First-principles data

At the r2SCAN level, SrMnCoP₂ (I4̄m2) shows a ΔE_hull of 62 meV atom⁻¹, a cohesive energy (E_coh) of 4.16 eV per atom, a DOS at E_F of 0.33 per eV per atom, a Sommerfeld constant without mass enhancement of 3.90 mJ/(mol K²) and a density of 4.93 g cm⁻³. At the r2SCAN level, Y₄SeS₂ (R3̄m) shows a ΔE_hull of 0.0 meV atom⁻¹, a cohesive energy (E_coh) of 5.44 eV per atom, a DOS at E_F of 0.41 per eV per atom, a Sommerfeld constant without mass enhancement of 6.72 mJ/(mol K²) and a density of 4.89 g cm⁻³. According to r2SCAN, La₂Au₁₇ (R3̄m) has a ΔE_hull of 26 meV atom⁻¹, a cohesive energy (E_coh) of 3.81 eV per atom, a DOS at E_F of 0.40 per eV per atom, a Sommerfeld constant without mass enhancement of 17.9 mJ/(mol K²), a density of 15.97 g cm⁻³ and a formation energy with SOC of -0.335 eV per atom. According to r2SCAN+rVV10, AuGeTe2 (Pmm2) has a ΔE_hull of 61 meV atom⁻¹, a cohesive energy (E_coh) of 3.23 eV per atom, a DOS at E_F of 0.32 per eV per atom, a Sommerfeld constant without mass enhancement of 3.04 mJ/(mol K²), a density of 8.89 g cm⁻³ and a formation energy with SOC of -0.002 eV per atom. At the r2SCAN level, CrGa₁₂Al₆ (P1̄) shows a ΔE_hull of 119 meV atom⁻¹, a cohesive energy (E_coh) of 3.03 eV per atom, a DOS at E_F of 0.35 per eV per atom, a Sommerfeld constant without mass enhancement of 15.8 mJ/(mol K²) and a density of 5.13 g cm⁻³. According to r2SCAN, Y₃IrPd₂Al₃ (P6̄2m) has a ΔE_hull of 8 meV atom⁻¹, a cohesive energy (E_coh) of 5.21 eV per atom, a DOS at E_F of 0.53 per eV per atom, a Sommerfeld constant without mass enhancement of 11.25 mJ/(mol K²), a density of 7.06 g cm⁻³ and a formation energy with SOC of -0.938 eV per atom. At the r2SCAN level, Pd4PtCu5 (P4/mmm) shows a ΔE_hull of 10 meV atom⁻¹, a cohesive energy (E_coh) of 4.28 eV per atom, a DOS at E_F of 0.68 per eV per atom, a Sommerfeld constant without mass enhancement of 16.0 mJ/(mol K²), a density of 11.76 g cm⁻³ and a formation energy with SOC of -0.123 eV per atom. At the r2SCAN level, CaYPt2In4 (Amm2) shows a ΔE_hull of 8 meV atom⁻¹, a cohesive energy (E_coh) of 4.24 eV per atom, a DOS at E_F of 0.43 per eV per atom, a Sommerfeld constant without mass enhancement of 8.08 mJ/(mol K²), a density of 9.10 g cm⁻³ and a formation energy with SOC of -0.841 eV per atom. At the r2SCAN level, CuSn2 (I4/mcm) shows a ΔE_hull of 156 meV atom⁻¹, a cohesive energy (E_coh) of 3.32 eV per atom, a DOS at E_F of 0.38 per eV per atom, a Sommerfeld constant without mass enhancement of 2.67 mJ/(mol K²), a density of 8.02 g cm⁻³ and a formation energy with SOC of 0.161 eV per atom. According to r2SCAN, Sr₂Pt₂Sn (C2/c) has a ΔE_hull of 0.0 meV atom⁻¹, a cohesive energy (E_coh) of 4.60 eV per atom, a DOS at E_F of 0.52 per eV per atom, a Sommerfeld constant without mass enhancement of 6.10 mJ/(mol K²), a density of 9.06 g cm⁻³ and a formation energy with SOC of -0.923 eV per atom. At the r2SCAN+rVV10 level, SrGe₂As₂ (R3̄m) shows a ΔE_hull of 113 meV atom⁻¹, a cohesive energy (E_coh) of 3.72 eV per atom, a DOS at E_F of 0.015 per eV per atom, a Sommerfeld constant without mass enhancement of 0.15 mJ/(mol K²) and a density of 5.37 g cm⁻³. According to r2SCAN, NbV₂C (Cmcm) has a ΔE_hull of 27 meV atom⁻¹, a cohesive energy (E_coh) of 6.27 eV per atom, a DOS at E_F of 0.43 per eV per atom, a Sommerfeld constant without mass enhancement of 4.04 mJ/(mol K²) and a density of 7.25 g cm⁻³. At the r2SCAN level, Mn₄Fe₈GeSi₃ (R3̄m) shows a ΔE_hull of 111 meV atom⁻¹, a cohesive energy (E_coh) of 4.38 eV per atom, a DOS at E_F of 0.54 per eV per atom, a Sommerfeld constant without mass enhancement of 20.5 mJ/(mol K²) and a density of 7.79 g cm⁻³. At the r2SCAN level, Mg2Ag (P-62m) shows a ΔE_hull of 19 meV atom⁻¹, a cohesive energy (E_coh) of 2.24 eV per atom, a DOS at E_F of 0.32 per eV per atom, a Sommerfeld constant without mass enhancement of 2.25 mJ/(mol K²) and a density of 4.44 g cm⁻³. At the r2SCAN level, K₃Ag₂MgF₉ (P4/mmm) shows a ΔE_hull of 29 meV atom⁻¹, a cohesive energy (E_coh) of 3.72 eV per atom, a DOS at E_F of 0.21 per eV per atom, a Sommerfeld constant without mass enhancement of 7.3 mJ/(mol K²) and a density of 3.88 g cm⁻³. According to r2SCAN, Zr₂SeS₂ (C2/c) has a ΔE_hull of 38 meV atom⁻¹, a cohesive energy (E_coh) of 5.70 eV per atom, a DOS at E_F of 0.48 per eV per atom, a Sommerfeld constant without mass enhancement of 5.60 mJ/(mol K²) and a density of 5.09 g cm⁻³. At the r2SCAN level, Zr₂NbIn (P4/mmm) shows a ΔE_hull of 42 meV atom⁻¹, a cohesive energy (E_coh) of 5.27 eV per atom, a DOS at E_F of 0.87 per eV per atom, a Sommerfeld constant without mass enhancement of 8.24 mJ/(mol K²) and a density of 7.59 g cm⁻³. According to r2SCAN, W₂Rh₅Pt (Amm2) has a ΔE_hull of 6 meV atom⁻¹, a cohesive energy (E_coh) of 6.38 eV per atom, a DOS at E_F of 0.78 per eV per atom, a Sommerfeld constant without mass enhancement of 14.72 mJ/(mol K²), a density of 15.71 g cm⁻³ and a formation energy with SOC of -0.272 eV per atom. At the r2SCAN level, Ca₂Ir₃AgGe₄ (P4̄m2) shows a ΔE_hull of 100 meV atom⁻¹, a cohesive energy (E_coh) of 4.93 eV per atom, a DOS at E_F of 0.54 per eV per atom, a Sommerfeld constant without mass enhancement of 12.8 mJ/(mol K²), a density of 9.44 g cm⁻³ and a formation energy with SOC of -0.529 eV per atom. According to r2SCAN, Ni₂Pt (P1̄) has a ΔE_hull of 27 meV atom⁻¹, a cohesive energy (E_coh) of 5.07 eV per atom, a DOS at E_F of 1.16 per eV per atom, a Sommerfeld constant without mass enhancement of 8.22 mJ/(mol K²), a density of 14.04 g cm⁻³ and a formation energy with SOC of -0.074 eV per atom. At the r2SCAN level, Y₄MgGa₃ (P4/mmm) shows a ΔE_hull of 107 meV atom⁻¹, a cohesive energy (E_coh) of 3.86 eV per atom, a DOS at E_F of 0.56 per eV per atom, a Sommerfeld constant without mass enhancement of 10.48 mJ/(mol K²) and a density of 5.19 g cm⁻³. At the r2SCAN+rVV10 level, La₆Ge₃SeS₂ (C2/m) shows a ΔE_hull of 32 meV atom⁻¹, a cohesive energy (E_coh) of 5.57 eV per atom, a DOS at E_F of 0.19 per eV per atom, a Sommerfeld constant without mass enhancement of 5.3 mJ/(mol K²) and a density of 5.75 g cm⁻³. According to r2SCAN, Sc₂Mg₃Ru (P4/mmm) has a ΔE_hull of 0.0 meV atom⁻¹, a cohesive energy (E_coh) of 3.54 eV per atom, a DOS at E_F of 0.41 per eV per atom, a Sommerfeld constant without mass enhancement of 5.88 mJ/(mol K²) and a density of 3.49 g cm⁻³. According to r2SCAN+rVV10, Sr₄Bi₃ (I4̄3d) has a ΔE_hull of 22 meV atom⁻¹, a cohesive energy (E_coh) of 3.30 eV per atom, a DOS at E_F of 0.81 per eV per atom, a Sommerfeld constant without mass enhancement of 13.30 mJ/(mol K²), a density of 6.29 g cm⁻³ and a formation energy with SOC of -1.113 eV per atom.